compound; space group; observed; theory; result
Sr9HO8; I4/mmm; -; r2SCAN+rVV10; "shear modulus μ 55 GPa; E 137 GPa"
barium zirconium oxide Ba6ZrO8; Fm-3m; -; r²SCAN; "shear modulus μ 41.5 GPa; E 106 GPa; ν 0.28; D_calc 5.54 g/cm3; bulk modulus 79.9 GPa; A^U 0.00"
Zr6MnRu3Ga2O2; R-3m; -; r²SCAN; "shear modulus μ 93 GPa; E 237 GPa"
GaAlSbAs; I212121; -; r2SCAN+rVV10; "shear modulus μ 39 GPa; E 98 GPa"
Nb3TeCl7; P-3m1; -; r2SCAN+rVV10; "shear modulus μ 17.3 GPa; E 43.6 GPa; ν 0.26; D_calc 4.18 g/cm3; bulk modulus 24.8 GPa; A^U 5.1"
FeOF; Pmn21; FeOF (rutile, P42/mnm): density 4.55 g/cm³ (single crystal, X-ray density, X-ray cell); r2SCAN+U; "shear modulus μ 62.4 GPa; E 165 GPa; ν 0.32; D_calc 4.55 g/cm3; bulk modulus 150 GPa; A^U 1.0"
yttrium cobalt silicide YCoSi2; Cmcm; -; r²SCAN; "shear modulus μ 66 GPa; E 169 GPa"
C8H22CeCl3O3; P-1; -; r2SCAN+rVV10; "shear modulus μ 5.4 GPa; E 14.1 GPa; ν 0.30; D_calc 1.83 g/cm3; bulk modulus 10.7 GPa; A^U 2.0"
Sr(N3)2 (strontium azide); P21/m; -; r2SCAN+rVV10; "shear modulus μ 15 GPa; E 41 GPa"
Ni9In2Ga; P4/mmm; -; r²SCAN; "shear modulus μ 79.1 GPa; E 207 GPa; ν 0.31; D_calc 9.44 g/cm3; bulk modulus 181 GPa; A^U 1.1"
samarium molybdenum sulfide SmMo6S8; R-3; -; r²SCAN; "shear modulus μ 48.6 GPa; E 124 GPa; ν 0.28; D_calc 5.91 g/cm3; bulk modulus 89.5 GPa; A^U 0.89"
SrLa2As3; P-3m1; -; r2SCAN+rVV10; "shear modulus μ 25.0 GPa; E 65.6 GPa; ν 0.31; D_calc 5.43 g/cm3; bulk modulus 58.4 GPa; A^U 1.7"
HfTa5C6; C2/m; -; r²SCAN; "shear modulus μ 227 GPa; E 553 GPa"
Cs4BiSbCl12; I41/amd; -; r2SCAN+rVV10; "shear modulus μ 7.7 GPa; E 19.7 GPa; ν 0.28; D_calc 3.83 g/cm3; bulk modulus 14.7 GPa; A^U 0.42"
Ca-Pt-In-Sn compound Ca2Pt2In3Sn; Cm; -; r²SCAN; "shear modulus μ 38.2 GPa; E 98.4 GPa; ν 0.29; D_calc 8.56 g/cm3; bulk modulus 76.4 GPa; A^U 0.63"
potassium tantalum sulfide K3TaS4; R3m; -; r2SCAN+rVV10; "shear modulus μ 9.6 GPa; E 25.1 GPa"
Ca(BC4N4)2·3H2O; P-1; -; r2SCAN+rVV10; "shear modulus μ 6.9 GPa; E 16.3 GPa; ν 0.17; D_calc 1.42 g/cm3; bulk modulus 7.3 GPa; A^U 2.1"
Nb-Pt-Au compound NbPtAu; Cmcm; -; r²SCAN; "shear modulus μ 81.0 GPa; E 217 GPa; ν 0.34; D_calc 16.3 g/cm3; bulk modulus 222 GPa; A^U 0.55"
Cr-Pd-Pt compound CrPd6Pt2; P-1; -; r²SCAN; "shear modulus μ 60.8 GPa; E 165 GPa; ν 0.36; D_calc 13.4 g/cm3; bulk modulus 195 GPa; A^U 0.66"
BI3 (boron triiodide); P63/m; density 3.96 g/cm³ (298 K); r2SCAN+rVV10; "shear modulus μ 5.7 GPa; E 13.8 GPa; ν 0.22; D_calc 4.28 g/cm3; bulk modulus 8.1 GPa; A^U 0.51"
C9H10Br2O; P-1; -; r2SCAN+rVV10; "shear modulus μ 5.7 GPa; E 14.9 GPa; ν 0.31; D_calc 2.06 g/cm3; bulk modulus 12.8 GPa; A^U 1.9"
BaMg12; I4/mmm; -; r²SCAN; "shear modulus μ 25.1 GPa; E 60.5 GPa; ν 0.20; D_calc 2.15 g/cm3; bulk modulus 34.2 GPa; A^U 0.26"
La-Ni-Ga compound LaNi3Ga2; P6/mmm; -; r²SCAN; "shear modulus μ 56.4 GPa; E 147 GPa; ν 0.31; D_calc 8.08 g/cm3; bulk modulus 125 GPa; A^U 0.06"
CeNi6Zn6; Immm; -; r²SCAN; "shear modulus μ 54 GPa; E 144 GPa"
Ba3MgSb2O9; P63/mmc; -; r²SCAN; "shear modulus μ 57.5 GPa; E 147 GPa; ν 0.28; D_calc 6.36 g/cm3; bulk modulus 111 GPa; A^U 0.54"
CaZn11; I41/amd; -; r²SCAN; "shear modulus μ 55 GPa; E 135 GPa"
Y-Sc compound YSc5; P-62m; -; r²SCAN; "shear modulus μ 33.8 GPa; E 83.8 GPa; ν 0.24; D_calc 3.30 g/cm3; bulk modulus 53.3 GPa; A^U 0.17"
Zr-Ga compound Zr5Ga6; Cmmm; -; r²SCAN; "shear modulus μ 75.8 GPa; E 188 GPa; ν 0.24; D_calc 6.99 g/cm3; bulk modulus 119 GPa; A^U 0.82"
La-Ni-Pt-Zn compound LaNiPtZn; R3m; -; r²SCAN; "shear modulus μ 32.1 GPa; E 86.1 GPa; ν 0.34; D_calc 9.73 g/cm3; bulk modulus 90.7 GPa; A^U 0.46"
calcium cobalt oxide CaCo2O4; I41/a; -; r2SCAN+U; "shear modulus μ 51 GPa; E 135 GPa"
spinel lithium molybdate; -; -; r2SCAN+U+rVV10; "shear modulus μ 42.8 GPa; E 108 GPa"
Sr5Cr5O14; R-3m; -; r2SCAN+U; shear modulus μ 68 GPa